Computed values

Calculations on defect chalcopyrite HgIn2Te4 with r²SCAN+rVV10 shifted to the HSE06 gap yield an ordinary-ray index of refraction at a wavelength of 589 nm of 3.73 and a c-axis refractive index at 589 nm of 3.80.